DFT results

- Na2TlLaI6 (R3): r2SCAN+rVV10 field gradient Vzz (Tl) 3.42 ×10²¹ V/m², field gradient's asymmetry (Tl) 0.00, field gradient Vzz (La) 0.047 ×10²¹ V/m², field gradient's asymmetry (La) 0.00, quadrupole coupling size (La) 0.233 MHz, highest NQR line (La) 0.050 MHz
- Pd7InAs2 (I4/mmm): r2SCAN field gradient Vzz (In) -1.43 ×10²¹ V/m², field gradient's asymmetry (In) 0.00, quadrupole coupling size (In) 26.6 MHz, highest NQR line (In) 4.44 MHz, field gradient Vzz (As) -1.81 ×10²¹ V/m², field gradient's asymmetry (As) 0.00
- tetragonal Ca$_2$Pd$_3$AlSi$_4$ (P$\bar{4}$m2, no. 115): r2SCAN field gradient Vzz (Ca) 1.56 ×10²¹ V/m², field gradient's asymmetry (Ca) 0.13, quadrupole coupling size (Ca) 1.54 MHz, highest NQR line (Ca) 0.330 MHz, field gradient Vzz (Al) -1.11 ×10²¹ V/m², field gradient's asymmetry (Al) 0.00
- orthorhombic AgCrHfS$_4$ (Imma, no. 74): r2SCAN field gradient Vzz (Ag) -4.14 ×10²¹ V/m², field gradient's asymmetry (Ag) 0.69, field gradient Vzz (Cr) -1.05 ×10²¹ V/m², field gradient's asymmetry (Cr) 0.51, quadrupole coupling size (Cr) 3.81 MHz, highest NQR line (Cr) 1.98 MHz
- trigonal SrYIO$_6$ (P$\bar{3}$1c, no. 163): r2SCAN field gradient Vzz (I) 0.91 ×10²¹ V/m², field gradient's asymmetry (I) 0.00, quadrupole coupling size (I) 15.2 MHz, highest NQR line (I) 4.56 MHz, field gradient Vzz (O) 14.0 ×10²¹ V/m², field gradient's asymmetry (O) 0.09
- monoclinic C$_{12}$H$_{20}$Ge$_2$O$_2$ (P2$_1$/c, no. 14): r2SCAN+rVV10 field gradient Vzz (Ge) 6.05 ×10²¹ V/m², field gradient's asymmetry (Ge) 0.02, quadrupole coupling size (Ge) 28.7 MHz, highest NQR line (Ge) 4.78 MHz, field gradient Vzz (O) -19.5 ×10²¹ V/m², field gradient's asymmetry (O) 0.40
- orthorhombic Sc$_2$AgIn$_3$ (Pmm2, no. 25): r2SCAN field gradient Vzz (Ag) 11.0 ×10²¹ V/m², field gradient's asymmetry (Ag) 0.18
- La2Rh4As3P (P-4m2): r2SCAN field gradient Vzz (La) -2.19 ×10²¹ V/m², field gradient's asymmetry (La) 0.02, quadrupole coupling size (La) 10.9 MHz, highest NQR line (La) 2.34 MHz, field gradient Vzz (P) -3.38 ×10²¹ V/m², field gradient's asymmetry (P) 0.00